AuNb₃ (space group Pm3̄n) was studied in OFR2, where its D(E) averaged from about 0.2 eV below to about 0.2 eV above EF equals 1.421 states/eV per atom.
OsK₃N₃ (space group Cmcm) was studied in r²SCAN, where its electron occupation of the 3p subshell per potassium atom equals 6.0, its potassium 3p band centre (filled states only, valence band top at zero) equals -13.09 eV, its electron occupation of the 5d subshell per osmium atom equals 5.4, its osmium 5d band centre (filled states only, valence band top at zero) equals -3.38 eV, its electron occupation of the 2p subshell per nitrogen atom equals 4.1 and its nitrogen 2p band centre (filled states only, valence band top at zero) equals -1.80 eV.
Within r²SCAN, PtCu₂Er₂Ba₃O₁₀ (space group C2/m) is found to have an electron band mass of 28.00 m₀.
SnHfF₆ (space group P2/c) was studied in r2SCAN+rVV10, where its electron occupation of the 5d subshell per hafnium atom equals 1.4, its hafnium 5d band centre (filled states only, valence band top at zero) equals -5.26 eV, its electron occupation of the 5s subshell per tin atom equals 1.8, its tin 5s band centre (filled states only, valence band top at zero) equals -2.68 eV, its electron occupation of the 5p subshell per tin atom equals 0.7 and its tin 5p band centre (filled states only, valence band top at zero) equals -4.28 eV.
Within r²SCAN, Pt₂Ta(001) surface (space group Immm) (12.7-Å-thick slab) is found to have a D(E) averaged from about 0.2 eV below to about 0.2 eV above EF of 0.820 states/eV per atom.
Within r2SCAN+rVV10, C₁₀H₁₀O₅Pb (space group P1̄) is found to have a stiffness coefficient c11 of 52.4 GPa, a stiffness coefficient c12 of 19.0 GPa, a stiffness coefficient c13 of 10.1 GPa, a stiffness coefficient c22 of 34.4 GPa, a stiffness coefficient c23 of 11.5 GPa and a stiffness coefficient c33 of 18.6 GPa.
Within PET-OMat-S (machine-learned potential), Ni₂PdWGe₂ (space group P4mm) is found to have an average volume per atom of 13.9 Å³ per atom.
CaSnF6 (space group P312) was studied in r2SCAN shifted to the HSE06 gap, where its direct optical absorption onset E_onset at 1 μm⁻¹ equals 8.24 eV, its theoretical onset energy in excess of the band gap Eg equals 0.21 eV, its direct optical absorption onset E_onset at 10 μm⁻¹ equals 8.59 eV, its α_dir(589 nm) equals 0.00 per μm and its ideal solar cell efficiency for a 0.5 μm thick absorber with direct absorption only equals 0.0 %.
SrNi2P4 (space group Fddd) was studied in r²SCAN, where its shear modulus equals 55.9 GPa, its Young modulus equals 144 GPa, its Poisson's coefficient ν equals 0.28, its calculated density equals 4.68 g/cm³, its B equals 110 GPa and its universal anisotropy factor AU equals 0.16.
Within GGA-PBEsol, Cd₄MgSe₃S₂ (space group C2) is found to have an enthalpy of formation of -0.74 eV per atom.
Within r2SCAN+rVV10, AcTlS₂ (space group R3̄m) is found to have a hole eff. mass (ab plane) of 0.56 m₀ and an effective hole mass along the crystallographic c axis of 0.31 m₀.
AlI3 (space group P21/c) was studied in r2SCAN+rVV10, where its mean Bader basin volume V_Bader of Al equals 7.1 Å3 and its mean Bader basin volume V_Bader of I equals 52.2 Å3.
Within r²SCAN, Cu₅Pd₆Mn (space group Cmmm) is found to have a Fermi-level DOS projected onto Mn 3d orbitals (per eV per Mn atom) of 0.11, a Fermi-level DOS projected onto Pd 4d orbitals (per eV per Pd atom) of 0.15 and a Fermi-level DOS projected onto Cu 3d orbitals (per eV per Cu atom) of 0.15.
Within GW (G0W0 from r2SCAN), MgRhF6 (space group R-3) is found to have an energy separation between the spin-up and spin-down valence band maxima of 0.37 eV, a quasiparticle weight at the valence band maximum of 0.69 and a QP weight at the CBM of 0.71.
amorphous Mo52Ta26Ti22 was studied in r²SCAN (remark: a learned potential made the glass; some cells are partly ordered), where its constant-volume specific heat (harmonic approximation, 100 K) equals 0.152 J g⁻¹ K⁻¹, its constant-volume specific heat (harmonic approximation, 150 K) equals 0.188 J g⁻¹ K⁻¹, its constant-volume specific heat (harmonic approximation, 200 K) equals 0.206 J g⁻¹ K⁻¹, its constant-volume specific heat (harmonic approximation, 250 K) equals 0.214 J g⁻¹ K⁻¹, its constant-volume specific heat (harmonic approximation, 300 K) equals 0.220 J g⁻¹ K⁻¹ and its constant-volume specific heat (harmonic approximation, 400 K) equals 0.225 J g⁻¹ K⁻¹.
Within r²SCAN, Ag2TiTeO6 (space group R3) is found to have a most intense Raman peak of 643 cm^-1, a percentage of the total Raman spectral area in the strongest line of 49, an absolute Raman efficiency of the dominant peak of 2600 ×10⁻⁹ per cm per sr, a combined scattering efficiency of all Raman-active modes of 5300 ×10⁻⁹ per cm per sr and an average electronic dielectric constant of 5.12.